Computed values

compound  symmetry  case  experimental value  theory  remark  result
cubic Ru2WGd  Fm-3m  -  -  r²SCAN  -  mass per unit volume 13.32 g/cm³; energy relative to the most stable decomposition products 334 meV per atom; cohesive energy per atom 6.00 eV per atom; Fermi-level density of states 0.81 per eV per atom
rhombohedral ScCuO3  R-3  -  -  r²SCAN  -  maximum atomic magnetic moment μ_max 1.02 Bohr magnetons; spontaneous magnetization 0.00 T; ferromagnetic stabilization energy relative to the lowest competing magnetic order -9 meV per magnetic atom
hexagonal AsI3  P63  -  AsI3 (D0_5, trigonal, R-3): formation enthalpy = -58.2 kJ/mol, or -0.151 eV/atom (298 K)  r2SCAN+D4  -  formation enthalpy -0.17 eV per atom
tetragonal Fe2KAs2  I4/mmm  -  -  r2SCAN+rVV10  -  formation enthalpy -0.35 eV per atom
rhombohedral AgLaO2  R-3m  -  -  r²SCAN  doubtful  harmonic average of the effective mass of holes over crystal directions 3.064 m0
tetragonal Cd3Li2SiAs4  P-42m  -  -  HSE  -  theoretical smallest valence-to-conduction band separation at the same k-point 0.92 eV
trigonal Fe4TiSc  P-3m1  -  -  GGA-PBE  -  mass per unit volume 6.52 g/cm³; energy relative to the most stable decomposition products 16 meV per atom; cohesive energy per atom 5.12 eV per atom; Fermi-level density of states 0.86 per eV per atom
cubic Li3Sb  -  uniaxial strain ∥ [111]: -2.25%, transverse dimensions constant  -  GGA-PBEsol  -  E_strained − E_unstrained 2.783 meV per atom; longitudinal stress in uniaxial tension (+) or compression (−) -2.422 GPa
Ga2AlP2As  Cm  -  -  GGA-PBEsol  doubtful  electron effective mass m* 0.35 m0
hexagonal BaSb2O6  P63/mcm  -  -  HSE  -  theoretical VBM–CBM gap 4.67 eV
montroydite (HgO)  -  -  formation enthalpy = -90.83 kJ/mol (montroydite (red, orthorhombic), 298.15 K)  rev-vdW-DF2  -  formation enthalpy -0.39 eV per atom
Ba4PtS3  P4/mmm  -  -  r²SCAN  -  volume 33.0 Å^3/atom
Sc2PbC  P63/mmc  -  -  r²SCAN  -  volume 18.8 Å^3/atom
hexagonal RhTe  P63/mmc  -  -  GGA-PBEsol  -  formation enthalpy -0.32 eV per atom
silicon containing 10^16.9 zinc atoms per cm³, grown in a 10^−2 bar hydrogen atmosphere at 1100 °C and then heat-treated at 675 °C  -  -  -  VASP (PBEsol with hybrid band edges)  in holes, at the solubility limit  log10 of the doping limit in cm⁻³ 16.57
rhombohedral Bi2SeS2  R-3m  -  -  HSE  -  theoretical smallest valence-to-conduction band separation at the same k-point 1.41 eV; theoretical E_gap with SO coupling 0.69 eV
orthorhombic BiTlO2Cl2  Pmma  -  -  optB86b-vdW  -  magnetic moment 0.00 μB/atom
trigonal Al2HgC2  P-3m1  -  -  WC  -  theoretical VBM–CBM gap 0.00 eV
orthorhombic Ga3HgY2  Fmmm  NSP calculation  -  r²SCAN  -  formation enthalpy -0.65 eV per atom
monoclinic GeSiH2Cl6  Cm  -  -  r2SCAN+rVV10  -  volume 26.4 Å^3/atom
hexagonal Al2CuNi  P-6m2  -  -  GGA-PBEsol  -  single-crystal elastic constant C33 286.8 GPa; single-crystal elastic constant C44 81.55 GPa; ν_H 0.284; longitudinal sound speed in the polycrystalline material 6.310 km/s; v_t (polycrystal) 3.465 km/s; Debye temperature derived from elastic moduli 492.5 K
orthorhombic Pb2AsTaO6  Amm2  -  -  HSE06@PBE  -  theoretical minimum direct band gap 2.341 eV
Rb3AgCl4  Pm-3m  -  -  PET-OMAD-S (machine-learned potential)  doubtful: the cell and its end members may not have kept one structure  energy of mixing ΔE_mix (reference states: RbCl and AgCl, both in space group Fm-3m) 111.4 meV per atom
cubic Au3Lu3Sb4  I-43d  -  -  r²SCAN  -  mass per unit volume 11.34 g/cm³; energy relative to the most stable decomposition products -11 meV per atom; cohesive energy per atom 4.13 eV per atom
orthorhombic CoW5  Cmmm  under 2.5 GPa  -  LDA  -  near-Fermi-level density of states (DOS, window half-width ≈ 0.2 eV) 0.968 states/eV per atom; spin polarization near E_F -17.48 %; largest atomic spin magnetic moment 1.002 Bohr magnetons
K2Ti2O5  C2/m  -  -  r2SCAN+rVV10  -  formation enthalpy -2.95 eV per atom
VSCl  I41md  -  -  r²SCAN  -  magnetic moment 0.67 μB/atom
tetragonal Cd2Ca2Sr  P4/mbm  -  -  r2SCAN, from the optical spectrum  -  free-carrier plasma energy 3.80 eV
hexagonal YSrTe2  P63/mmc  -  -  a learned potential, which relaxed it where DFT didn't  -  volume V from ML-potential-only geometry optimization 31.81 Å^3/atom; formation energy after relaxation with a machine-learned potential only -1.708 eV per atom; energy above hull after MLIP-only relaxation 82 meV per atom
trigonal Ca2SrBr6  P-31m  -  -  optB88-vdW  -  mass per unit volume 3.51 g/cm³
trigonal GaIn2S4  P3m1  freestanding sheet, 1-layer  -  LDA  -  energy of cleavage 0.28 J m-2
trigonal ordered Mg0.5Zn0.5O  P3m1  -  -  GGA-PBEsol  -  bulk elastic modulus 133 GPa